{"compound": "monoclinic molybdenum dioxide", "space_group": "P2₁/c", "method": "B3LYP", "unit cell volume (12 atoms) [Å³]": 134.6}
{"compound": "Ta₂ZrTiGe₂", "space_group": "I4mm", "method": "PET-MAD-S 1.6 (machine-learned potential)", "unit cell volume [Å³]": 215.1, "number of formula units Z": 2}